Calculations on tetragonal HfNi₄Al₈ [I4/mmm, no. 139] with r²SCAN yield a cell volume (Z = 2) of 354.9 Å³.
Calculations on rock-salt PbS with r²SCAN yield a cell volume (8 atoms) of 213.2 Å³ and a volume per atom of 26.65 Å³.
With GGA-PBEsol, we obtain for Ga3Al3P4Bi2 [Pmm2] a cell volume of 281.7 Å³ and a number of formula units Z of 1.
With LDA, we obtain for L12 Cu₃Ag a cell volume (4 atoms) of 48.78 Å³ and a volume per atom of 12.19 Å³.
With PET-MAD-S 1.6 (machine-learned potential), we obtain for monoclinic YAlGe [P2₁/m, no. 11] a cell volume (Z = 2) of 121.9 Å³ and a volume per atom of 20.32 Å³.
With r2SCAN+rVV10, we obtain for Ta11Pd20Hg8 [Pmmn] a cell volume of 1342 Å³ and a number of formula units Z of 2.
With SevenNet-0 (machine-learned potential), we obtain for Hg4Zn3Cd3S6Te4 [Cm] a cell volume of 1131 Å³ and a number of formula units Z of 2.
With PET-OMat-S (machine-learned potential), we obtain for TaGe2 [Fddd] a cell volume of 396.6 Å³, a number of formula units Z of 8 and a volume per atom of 16.53 Å³.